{"formula": "K3BeF5", "sg": "Fm-3m", "xc": "r²SCAN+rVV10", "cell volume [Å³]": 1209, "number of atoms in the cell": 72}
{"formula": "K2SbNbO6", "sg": "P4/mmm, no. 123", "xc": "DFT-PBE", "volume of the unit cell [Å³]": 129.9, "number of formula units Z": 1}
{"formula": "vanadium silicide V5Si", "sg": "Cmmm, no. 65", "xc": "DFT-PBEsol", "unit cell volume (12 atoms) [Å³]": 153.1, "volume per atom [Å³]": 12.76}
{"formula": "wurtzite GaP", "sg": "P63mc", "xc": "PBEsol+D3(BJ)", "unit cell volume (Z = 2) [Å³]": 80.43}
{"formula": "magnesium aluminum nitride Mg3Al3N5", "sg": "R3m, no. 160", "xc": "DFT-HSE06", "unit cell volume (hexagonal axes) [Å³]": 367.6, "number of atoms in the cell": 33}
{"formula": "Sc3Al4Ge2", "sg": "P-62m", "xc": "SCAN+rVV10", "cell volume V [Å³]": 159.8, "number of formula units Z": 1}
{"formula": "Ga5AlN6", "sg": "P3m1", "xc": "DFT-PBEsol", "unit-cell volume (Z = 1) [Å³]": 134.5}
{"formula": "Sb2Te2Se", "sg": "P2_1/m, no. 11", "xc": "PET-OMat-S (machine-learned potential)", "unit cell volume [Å³]": 325.3, "number of formula units Z": 2}
{"formula": "Pb3HgS3Se", "sg": "R3m", "xc": "DFT-r2SCAN", "unit cell volume (hexagonal axes) [Å³]": 618.6, "number of formula units Z": 3}
{"formula": "CsSb4F13", "sg": "I-4, no. 82", "xc": "SevenNet-0 (machine-learned potential)", "cell volume V [Å³]": 666.2, "number of formula units Z": 2}
{"formula": "strontium titanium tin oxide Sr2TiSnO6", "sg": "I4/m, no. 87", "xc": "MACE-MPA-0 (machine-learned potential)", "conventional cell volume [Å³]": 258.4, "number of atoms in the cell": 20, "volume per atom [Å³]": 12.92}
{"formula": "titanium vanadium nitride TiV2N", "sg": "P4/nmm, no. 129", "xc": "DFT-r2SCAN", "volume of the conventional unit cell [Å³]": 93.92, "number of atoms in the cell": 8}